First-principles data

Within PBE, InAlAs2 [R3m] is found to have a cell volume V (hexagonal axes) of 317.1 Å³ and a number of formula units Z of 3.

Within rMS-RPBEl, TiAuCuZn [F-43m] is found to have a unit cell volume (16 atoms) of 236.5 Å³ and a volume per atom of 14.78 Å³.

CsCl-type caesium bromide was studied in PET-OMAD-S (machine-learned potential), where its volume of the conventional unit cell (2 atoms) equals 76.11 Å³ and its volume per atom equals 38.06 Å³.

AlBiO₄ [I4̄, no. 82] was studied in PET-OMAD-S (machine-learned potential), where its volume of the unit cell (12 atoms) equals 232.6 Å³.

Within PBEsol, NiAuSn [I4/mmm] is found to have a unit cell volume (Z = 4) of 203.6 Å³.

AuIn3 [P63/mmc] was studied in SevenNet-0 (machine-learned potential), where its cell volume V (8 atoms) equals 215.4 Å³ and its volume per atom equals 26.93 Å³.

PtPdCuGa [P4mm, no. 99] was studied in vdW-DF2, where its cell volume V equals 63.34 Å³, its number of formula units Z equals 1 and its volume per atom equals 15.83 Å³.

Within SevenNet-0 (machine-learned potential), Sc₄LiPb [P6̄m2, no. 187] is found to have a cell volume of 140.9 Å³ and a number of atoms in the cell of 6.

Cs3Y2Sb3 [Pmmn] was studied in r²SCAN, where its unit-cell volume equals 720.8 Å³, its number of formula units Z equals 2 and its volume per atom equals 45.05 Å³.

Within MACE-MPA-0 (machine-learned potential), Pb₂HfZrO₆ [P4/mmm, no. 123] is found to have a volume of the conventional unit cell (10 atoms) of 146.4 Å³ and a volume per atom of 14.64 Å³.

Ba₂CdTeO₆ [R3̄, no. 148] was studied in r²SCAN, where its unit-cell volume (hexagonal axes) equals 440.2 Å³ and its number of formula units Z equals 3.

MnIr₄CuGe₂ [P4/mmm, no. 123] was studied in PBEsol (remark: not the ground state), where its unit-cell volume equals 108.0 Å³ and its number of formula units Z equals 1.